Calculated properties

formula & space group & functional & result & expt. \\
\hline
PdSiSe3 & C2/m & r2SCAN+rVV10 shifted to the HSE06 gap & index of refraction at 5° to the a-axis for a wavelength of 589 nm 2.91; real part of the refractive index for E ∥ b at 589 nm 3.59; index of refraction at 589 nm almost perpendicular to the ab-plane 3.81 & - \\
BaPdO3 & P63/mmc & r2SCAN shifted to the HSE06 gap & ordinary index n$_{o}$ at 589 nm (E ⊥ c) 2.34; RI at 589 nm (along c) 2.63 & - \\
C5H11NO & P21/c & r2SCAN+rVV10 shifted to the HSE06 gap & n(589 nm) nearly ⊥ bc 1.53; real part of the refractive index for E ∥ b at 589 nm 1.55; index of refraction at 589 nm for light polarized 6° from the c-axis 1.63 & - \\
BaNb(BO3)2 & R-3 & r2SCAN shifted to the HSE06 gap & ordinary index n$_{o}$ at 589 nm (E ⊥ c) 2.57; RI at 589 nm (along c) 1.85 & - \\
CeHPo & P$\bar{6}$m2, #187 & r2SCAN shifted to the HSE06 gap & ordinary index n$_{o}$ at 589 nm (E ⊥ c) 3.00; RI at 589 nm (along c) 3.16 & - \\
C$_{8}$H$_{10}$N$_{4}$ & P2$_{1}$/c, #14 & r2SCAN+rVV10 shifted to the HSE06 gap & real part of the refractive index for E ∥ b at 589 nm 1.76; index of refraction at 40° to the a-axis for a wavelength of 589 nm 1.90; index of refraction at 589 nm for light polarized 50° from the c-axis 2.14 & - \\
Ce$_{2}$Ta$_{2}$O$_{7}$Cl$_{2}$ & C2/m, #12 & r2SCAN+U shifted to the HSE06 gap & index of refraction at 589 nm for light polarized 31° from the c-axis 2.10; real part of the refractive index for E ∥ b at 589 nm 2.13; index of refraction at 55° to the a-axis for a wavelength of 589 nm 2.14 & - \\
MnIn$_{3}$O$_{6}$ & R$\bar{3}$, #148 & r2SCAN+U shifted to the HSE06 gap & ordinary index n$_{o}$ at 589 nm (E ⊥ c) 1.67; RI at 589 nm (along c) 2.09 & - \\
C$_{18}$H$_{10}$S$_{2}$ & P2$_{1}$/c, #14 & r2SCAN+rVV10 shifted to the HSE06 gap & index of refraction at 589 nm for light polarized 56° from the c-axis 1.77; real part of the refractive index for E ∥ b at 589 nm 2.12; index of refraction at 25° to the a-axis for a wavelength of 589 nm 2.65 & - \\
NbW$_{3}$(PO$_{4}$)$_{6}$ & P1, #1 & r2SCAN+U shifted to the HSE06 gap & index of refraction at 589 nm almost perpendicular to the ab-plane 1.77; refractive index at 589 nm in a direction 52° from the b axis 1.82; index of refraction at 22° to the a-axis for a wavelength of 589 nm 1.86 & - \\
MnN$_{4}$H$_{8}$Cl$_{2}$ & C2/m, #12 & r2SCAN+rVV10 shifted to the HSE06 gap & real part of the refractive index for E ∥ b at 589 nm 1.66; index of refraction at 589 nm almost perpendicular to the ab-plane 1.68; index of refraction at 9° to the a-axis for a wavelength of 589 nm 1.75 & - \\
francium uranium sulfide Fr2US4 & #139 & r2SCAN shifted to the HSE06 gap+SOC & ordinary index n$_{o}$ at 589 nm (E ⊥ c) 2.56; RI at 589 nm (along c) 2.88 & - \\
gadolinite-(Y) (Y$_{2}$Be$_{2}$FeSi$_{2}$O$_{10}$) & - & r2SCAN+U shifted to the HSE06 gap & index of refraction at 4° to the a-axis for a wavelength of 589 nm 1.81; real part of the refractive index for E ∥ b at 589 nm 1.84; index of refraction at 589 nm almost perpendicular to the ab-plane 1.85 & - \\
AuGaS$_{2}$ & I$\bar{4}$2d, #122 & r2SCAN shifted to the HSE06 gap & ordinary index n$_{o}$ at 589 nm (E ⊥ c) 3.03; RI at 589 nm (along c) 2.83 & - \\
SnS$_{2}$ & Ibam, #72 & r2SCAN+rVV10 shifted to the HSE06 gap & index of refraction for a-polarized light (589 nm) 2.33; real part of the refractive index for E ∥ b at 589 nm 2.27; RI at 589 nm (along c) 2.57 & SnS2 (P-3m1): refractive index = 2.85 (in the basal plane), refractive index = 2.16 (along c) \\
Na$_{2}$Pb$_{3}$Te$_{4}$ & C2/m, #12 & r2SCAN shifted to the HSE06 gap+SOC & index of refraction at 589 nm for light polarized 60° from the c-axis 3.55; real part of the refractive index for E ∥ b at 589 nm 4.48; index of refraction at 22° to the a-axis for a wavelength of 589 nm 4.98 & - \\